* clinopyroxene CaMgSi2O6: DFT (PBE) unit-cell volume 456.4 Å³, number of atoms in the cell 40
* Fe2CoGa (P4/mmm): PET-OMat-S (machine-learned potential) unit cell volume 48.09 Å³, number of atoms in the cell 4
* 2H-LiTaSe2: r2SCAN meta-GGA unit cell volume 144.2 Å³, number of atoms in the cell 8
* RbSnVCl6 (P312): r2SCAN+U+rVV10 cell volume V (Z = 1) 278.1 Å³
* ZrTi3CrMn3Fe4 (Pm): r2SCAN meta-GGA cell volume V (Z = 1) 168.8 Å³
* Y4N3S (R-3m): r2SCAN meta-GGA conventional cell volume (hexagonal axes, Z = 3) 387.8 Å³, volume per atom 16.16 Å³
* Ti4CoPd (P4/mmm): r2SCAN meta-GGA unit cell volume 90.96 Å³, number of formula units Z 1
* InY2Ag (P4/mmm): vdW-DF3-opt1 volume of the conventional unit cell 97.30 Å³, number of formula units Z 1, volume per atom 24.33 Å³
* MgAl2B6 (P6/mmm): SG4 unit-cell volume (Z = 1) 77.82 Å³
* Cu2SnBi (P-3m1): DFT (PBEsol) unit-cell volume (Z = 2) 156.9 Å³
* Zr2Mo3Ge4 (P21/c): r2SCAN meta-GGA unit cell volume 299.0 Å³, number of atoms in the cell 18
* FeRu16Si15 (Fm-3m): r2SCAN meta-GGA cell volume (128 atoms) 1587 Å³
* defect chalcopyrite HgGa2Se4 (I-4): RPBE cell volume V (Z = 2) 401.7 Å³
* PbZnSe2 (Cm): r2SCAN meta-GGA conventional cell volume (Z = 4) 462.9 Å³
* C10H16AgF6N4P (C2/c): r2SCAN+rVV10 unit cell volume 1465 Å³, number of atoms in the cell 152
* Co2Ir7Ag2Cu (Pm): DFT (PBEsol) unit cell volume 164.1 Å³, number of formula units Z 1